- β-RbSiH₃: DFT-r2SCAN volume of the unit cell 182.4 Å³, number of atoms in the cell 10, volume per atom 18.24 Å³
- GeSb₂Te₄ (I4̄m2): MACE-MPA-0 (machine-learned potential) cell volume V (14 atoms) 449.2 Å³
- InTeI (R3̄m): rev-vdW-DF2 volume of the conventional unit cell (hexagonal axes, Z = 6) 715.0 Å³
- Mg₅ZnS₂Te₄ (Cm): DFT-r2SCAN volume of the unit cell 691.2 Å³, number of formula units Z 2, volume per atom 28.80 Å³
- LaHf₃ (Cmmm): MACE-MPA-0 (machine-learned potential) volume of the unit cell (8 atoms) 199.5 Å³
- In₄AsSb₃ (P4̄m2): WC unit-cell volume 266.8 Å³, number of formula units Z 1
- beta-Li3PO4 (Pmn21): DFT-r2SCAN conventional cell volume 153.3 Å³, number of atoms in the cell 16
- ordered Ba₀.₅Sr₀.₅Se₀.₂₅Te₀.₇₅ (Cmmm): PBEsol+D3(BJ) conventional cell volume 575.2 Å³, number of atoms in the cell 16, volume per atom 35.95 Å³